r2SCAN predicts that an isolated Nb solute atom in tetragonal MoSi$_2$ (remark: it replaces Mo) has a heat of solution at saturation of 0.41 eV and a change of volume of 3.4 Å³ per solute atom.